First-principles data

## TiNb2C2 (C2/c)
r²SCAN results
surface energy of the lowest termination of the easiest face: 2.01 J/m²
work function of the lowest termination of the easiest face: 3.84 eV

## triclinic ordered AlTeBr₀.₂₅Cl₀.₂₅I₀.₅ (#1)
r2SCAN+D3(BJ) results
bulk modulus: 11 GPa